Computed values

Compound  Space group  Theory  Result
CaNiZn4  P-6m2  DFT (PBEsol)  volume of the conventional unit cell 95.31 Å³; number of formula units Z 1
intermetallic Pd4PtAg5  P-1  DFT (r2SCAN)  unit-cell volume 160.1 Å³; number of atoms in the cell 10